- BaSc$_2$(P$_2$O$_7$)$_2$ (space group P$\bar{1}$, No. 2): DFT-r2SCAN vibrational entropy (50 K) 29 J/(mol K), vibrational entropy (100 K) 94 J/(mol K), vibrational entropy (200 K) 233 J/(mol K), vibrational entropy (298 K) 353 J/(mol K), vibrational entropy (600 K) 630 J/(mol K), vibrational entropy (1000 K) 872 J/(mol K)
- Mg$_2$Rh$_3$O$_8$ (space group C2/m, No. 12): DFT-r2SCAN vibrational entropy (50 K) 10 J/(mol K), vibrational entropy (100 K) 42 J/(mol K), vibrational entropy (200 K) 130 J/(mol K), vibrational entropy (298 K) 216 J/(mol K), vibrational entropy (600 K) 408 J/(mol K), vibrational entropy (1000 K) 566 J/(mol K)